Calculated properties

1. intermetallic IrNi<sub>5</sub> (No. 65), -0.75% (010) biaxial strain: PBEsol+DMFT Sommerfeld coefficient 41.202 mJ/(mol K²)
2. CoNiGeO<sub>4</sub> (No. 74): r2SCAN+U S<sub>vib</sub> at 50 K 4.2 J/(mol K), S<sub>vib</sub> at 100 K 22.4 J/(mol K), S<sub>vib</sub> at 200 K 72.8 J/(mol K), S<sub>vib</sub> at 298 K 119.7 J/(mol K), S<sub>vib</sub> at 600 K 223.3 J/(mol K), S<sub>vib</sub> at 1000 K 308.0 J/(mol K)
3. Zr<sub>2</sub>TiGe<sub>2</sub> (zirconium titanium germanide) (No. 127): PBEsol+DMFT Sommerfeld coefficient 14.655 mJ/(mol K²)
4. amorphous Zn46Ga23In17W14 oxide: r2SCAN+rVV10 (remark: a learned potential made the glass) vibrational entropy at 300 K 2.68 k_B per atom, zero-point energy 64.9 meV/atom